Simulation summary

Within hybrid DFT (HSE06), a (101) slab of monoclinic Cd2Zn2TeSe3 (#5) (outermost layer ZnSe, subsurface Cd2TeSe, from the bulk band edges) is found to have a surface electron affinity of 4.29 eV. Within DFT (r2SCAN), hexagonal MnV3S6 (#182) is found to have a states at the Fermi level of 0.36 per eV per atom. Within r²SCAN+rVV10, a cubic Ca3BiN(110)/cubic K2PdCl6(110) stack is found to have a work of separation of 1.71 J/m² and a shortest distance across of 2.58 Å. a-Ga5Sb57Se38 (at.%) was studied in r²SCAN+rVV10 (remark: a learned potential made the glass; this method failed its lab check; its conductivities tend to be low), where its Allen-Feldman thermal conductivity at 300 K equals 0.158 W/(m K) and its thermal diffusivity at 300 K equals 0.121 mm²/s. Within DFT (r2SCAN), Zr5Si3/Si(110), with segregated Hf is found to have an interface energy of 0.43 J/m². monoclinic CsCu2BrCl2 (#11) was studied in r²SCAN+rVV10, where its elastic constant (C44) equals 12.5 GPa, its elastic constant (C55) equals 6.3 GPa, its elastic constant (C66) equals 14.2 GPa, its elastic constant (C15) equals 2.5 GPa, its elastic constant (C25) equals 0.8 GPa and its elastic constant (C35) equals -0.7 GPa. Ba2In2Si3O10S (Pca21) was studied in DFT (r2SCAN), where its gap slope with pressure equals 44.5 meV/GPa, its calculated gap slope with log volume equals -3.89 eV, its calculated least direct gap slope with log volume equals -4.20 eV and its hydrostatic bulk modulus equals 87.4 GPa. Within MACE-MPA-0 (machine-learned potential), tetragonal NaGaPbO4 (#82) is found to have an energy of formation of -1.49 eV per atom. A (110) slab of cubic NiAu7 (#225) (spin-restricted) was studied in DFT (r2SCAN), where its work function equals 5.08 eV. orthorhombic Ag2AsS3 (#44) ((100)-plane biaxial strain: -3%) was studied in DFT (LDA) (remark: doubtful: the average over energy may be far from the value at the Fermi level itself, and can even change the other way), where its density of states within about 0.2 eV of the Fermi level equals 0.535 states/eV per atom. Within DFT (r2SCAN), Br substituting for B in AlB2-type ZrB2 (P6/mmm) (1 in 16) is found to have a substitution energy of 8.49 eV. Within r²SCAN+rVV10, a hexagonal Zr(10-10)/triclinic HfZrO4(101) [baddeleyite (-101)] stack (remark: this method failed a lab check: work of separation) is found to have a work of separation of 2.84 J/m². trigonal InGa3P4 (#156) ((10-10)-plane biaxial strain: -2.4%) was studied in DFT-PBEsol (remark: doubtful), where its mean electronic relative permittivity equals 10.44 and its long-wavelength refractive index (mean over directions) equals 3.231. Iridium-193 Mössbauer spectra of monoclinic Ca2Ir2InGe3 (#8) was studied in DFT (r2SCAN), where its mean isomer shift against Ir metal equals 0.32 mm/s. A silicon-on-lithium antisite defect in triclinic Rb2Li2SiO4 (#2) (2i site at (0.43, 0.19, 0.44), under the growth conditions most favorable for the defect) was studied in r²SCAN with HSE06 band edges (remark: further charges may be stable), where its formation energy with Fermi level at valence band top (charge +3) equals -5.78 eV, its formation energy with Fermi level at valence band top (charge +2) equals -3.13 eV and its formation energy with Fermi level at valence band top (charge +1) equals -0.82 eV. Co3Ga2Ge (Cmmm) was studied in DFT (r2SCAN), where its shear modulus equals 79.0 GPa, its Young's modulus equals 208 GPa, its Poisson ratio equals 0.31, its density equals 9.20 g/cm³, its hydrostatic bulk modulus equals 186 GPa and its universal anisotropy index equals 0.21. Within DFT (r2SCAN), tetragonal Hf3SnO8 (#121) ((001)-plane biaxial strain: +1.2%) (remark: doubtful: the result may have an error that comes from the set-up or the analysis) is found to have a longest distance from Hf to its first shell of neighbours of 2.269 Å. trigonal KLiCdO2 (#156) was studied in DFT (r2SCAN), where its lattice constant a equals 3.487 Å, its lattice constant c equals 6.883 Å, its density equals 4.363 g/cm³, its mean distance to the nearest neighbour equals 2.233 Å and its mean distance from K to its 9 nearest neighbours equals 2.819 Å. monoclinic C6H14Cl2CuN6O4 (#14) was studied in hybrid DFT (HSE06), where its calculated band gap equals 3.51 eV. ScFeCo4 (F-43m) was studied in DFT (r2SCAN), where its electrons per atom (filled shells, Sc 3d) equals 2.1, its band centre from the Fermi level (filled shells, Sc 3d) equals -2.47 eV, its electrons per atom (filled shells, Fe 3d) equals 6.6, its band centre from the Fermi level (filled shells, Fe 3d) equals -3.34 eV, its electrons per atom (filled shells, Co 3d) equals 7.8 and its band centre from the Fermi level (filled shells, Co 3d) equals -2.79 eV. P-type conduction in triclinic SrRh2(P2O7)2 (#2) was studied in r²SCAN with spin–orbit coupling, where its Seebeck coefficient at 600 K (doping 1e+18 per cm³) equals 744 μV/K, its Seebeck coefficient at 600 K (doping 1e+19 per cm³) equals 546 μV/K, its Seebeck coefficient at 600 K (doping 1e+20 per cm³) equals 348 μV/K and its Seebeck coefficient at 600 K (doping 1e+21 per cm³) equals 151 μV/K. trigonal MoGe2C3 (#156) was studied in OFR2, where its volume equals 12.3 Å³ per atom. MgPd4Ag4 (I4/mmm) (-3% biaxial strain in the (110) plane) was studied in MACE-MPA-0 (machine-learned potential), where its volume equals 16.2 Å³ per atom. Within r²SCAN+rVV10, orthorhombic BaSr2Pd2 (#36) is found to have a volume of 33.7 Å³ per atom. Within DFT (r2SCAN), orthorhombic gallium vanadate (#63) (absolute temperature 300 K) is found to have a median free path (heat carriers) of 55 nm, a median speed (heat carriers) of 3.5 km/s and a median lifetime (heat carriers) of 13 ps. Within DD-r²SCANH, cubic TaIrSi (#216) (under biaxial strain of -2.25% in the (001) plane, other dimensions fixed) is found to have a calculated band gap of 1.16 eV. Within r²SCAN+U, a (001) slab of triclinic Y2Co(SO4)2(TeO3)2 (#2) (outermost layer half a plane of Co, subsurface O) is found to have a surface energy of 0.64 J/m². Within DFT (r2SCAN), orthorhombic Y2CuSb (#38) is found to have a resistivity times mean free path along worst axis of 87.3 ×10⁻¹⁶ Ω m². rhombohedral SrCaO2 (#166) was studied in DFT (r2SCAN), where its gap slope with pressure equals -5.0 meV/GPa, its calculated gap slope with log volume equals 0.52 eV, its calculated least direct gap slope with log volume equals 0.95 eV and its hydrostatic bulk modulus equals 104 GPa. orthorhombic Ta3V (#63) was studied in DFT (r2SCAN), where its sizes of spin moments (with spin-orbit coupling, V) equals 1.54 μB. monoclinic NiPtTe4 (#10) was studied in r²SCAN+rVV10 (remark: metallic, and in good metals electrons carry most of the heat), where its bulk over shear modulus equals 1.76, its longitudinal sound speed equals 3.33 km/s, its transverse sound speed equals 1.90 km/s, its mean sound speed equals 2.11 km/s, its Debye temperature equals 218 K and its minimum lattice thermal conductivity equals 0.48 W/(m K). tetragonal silver indium telluride (#115) was studied in r²SCAN+rVV10, where its electrons per atom (filled shells, Ag 4d) equals 9.9, its band centre from the valence band top (filled shells, Ag 4d) equals -3.96 eV, its electrons per atom (filled shells, In 5s) equals 1.1, its band centre from the valence band top (filled shells, In 5s) equals -6.28 eV, its electrons per atom (filled shells, In 5p) equals 1.7 and its electrons per atom (filled shells, Te 5s) equals 1.7.